When BaAu2Cd3 [No. 191] is calculated with r2SCAN, the density is 9.74 g/cc, the cohesive energy of the solid is 2.46 eV/atom and the Fermi-level density of states is 0.444 per eV per atom.
When Al2RuO5 [No. 63] is calculated with r2SCAN, the density is 4.63 g/cc, the signed distance to the hull of all other phases (positive above) is 165 meV/atom and the cohesive energy of the solid is 5.81 eV/atom.
We ran r2SCAN on Mo3Si2 [No. 127] and found that its density is 8.03 g/cc, its cohesive energy of the solid is 5.50 eV/atom and its Fermi-level density of states is 0.586 per eV per atom. Experimentally, Mo3Si2 (tetragonal, I4/mcm) has a density of 8.08 g/cm³ (theoretical density).
When Ba2RuO4(O2) [No. 57] is calculated with r2SCAN, the density is 4.43 g/cc, the signed distance to the hull of all other phases (positive above) is 113 meV/atom and the cohesive energy of the solid is 4.87 eV/atom.
We ran r2SCAN+U on Dy2AlVO6 [No. 14] and found that its density is 7.75 g/cc and its signed distance to the hull of all other phases (positive above) is 8 meV/atom.
We ran PBEsol on Au2InPdSb2 [No. 160] and found that its density is 10.52 g/cc, its nearest-neighbor distance averaged over all atoms is 2.734 Å, its lattice parameter along the a axis is 4.611 Å, its unit-cell edge length c is 22.08 Å and its ⟨d⟩ from the Pd site to its 4 NNs is 2.849 Å.
We ran revTPSS on Cu4CoIn3Te8 [No. 81] and found that its density is 6.10 g/cc and its Fermi-level density of states is 0.21 per eV per atom.
When Sr3In2P4 [No. 58] is calculated with r2SCAN, the density is 4.20 g/cc, the signed distance to the hull of all other phases (positive above) is -14 meV/atom and the cohesive energy of the solid is 3.66 eV/atom. Measurements on it find a density of 4.28 g/cm³ (orthorhombic, X-ray density).